Computed values

crystal	symmetry	system	theory	result
Zr2S3Se	Fmm2	at 8 GPa	rVV10	longest center-to-vertex distance in the Se coordination polyhedron 2.378 angstrom; change in cell volume -7.070 %
SnPb₃SeTe₂S	Pmm2	-	HSE06	longest center-to-vertex distance in the Se coordination polyhedron 3.180 angstrom